Calculations on the point defect $\mathrm{Si_{O}}$ in a-Hf$_{0.1818}$Si$_{0.1818}$N$_{0.1818}$O$_{0.4545}$ with HSE06 (remark: this method missed its lab check in oxides; a learned potential made the glass; only 2 of 6 sites gave a value) yield a standard deviation of the vertical 0 → -1 trap level above the valence band edge, taken over sites of 0.30 eV.